Crystal	Space group	Functional	Result
lanthanum aluminum tantalum oxide LaAlTa₂O₈	P2	MACE-MPA-0 (machine-learned potential)	volume of the unit cell 149.4 Å³; number of atoms in the cell 12; volume per atom 12.45 Å³
lanthanum monosulfide (LaS)	P6₃/mmc	MACE-MPA-0 (machine-learned potential)	conventional cell volume (Z = 2) 104.1 Å³
potassium platinum arsenide KPt₄As₂	R-3m	DFT-r2SCAN	unit-cell volume (hexagonal axes) 421.3 Å³; number of formula units Z 3
HfCo2Ag	P4/mmm	DFT-PBEsol	unit cell volume (4 atoms) 55.12 Å³
Na3SmEr2Te6	C2/m	r²SCAN+rVV10	conventional cell volume 744.2 Å³; number of atoms in the cell 24
K6Si2O7	P21/c	DFT-r2SCAN	volume of the conventional unit cell (30 atoms) 508.5 Å³
PtCuGa	Pnma	DFT-r2SCAN	volume of the conventional unit cell 165.1 Å³; number of atoms in the cell 12
yttrium iridium germanide Y₄Ir₇Ge₆	Im-3m	r²SCAN+rVV10	unit cell volume (34 atoms) 579.4 Å³; volume per atom 17.04 Å³
wurtz-kesterite Ag₂ZnSiS₄	-	PET-OMAD-S (machine-learned potential)	cell volume V (16 atoms) 323.4 Å³
KAg₂SbS₃	P-1	BEEF-vdW	unit cell volume (Z = 4) 747.0 Å³; volume per atom 26.68 Å³
TiVO4	I-4m2	DFT-PBE	conventional cell volume 136.1 Å³; number of formula units Z 2; volume per atom 11.34 Å³
InAl2N3	P3m1	PET-OMat-S+D3(BJ) (machine-learned potential)	volume of the unit cell (Z = 1) 72.50 Å³
MgCu₂SiS₄	I-42m	DFT-r2SCAN	unit cell volume (Z = 2) 297.3 Å³
platinum copper silicide PtCuSi	Pnma	DFT-r2SCAN	unit cell volume 172.3 Å³; number of atoms in the cell 12
potassium barium hafnium nitride KBaHf₆N₉	P312	DFT-r2SCAN	volume of the conventional unit cell (Z = 1) 249.1 Å³
Sc₄TiNi₅ intermetallic	P4/mmm	DFT-r2SCAN	volume of the unit cell (10 atoms) 151.5 Å³; volume per atom 15.15 Å³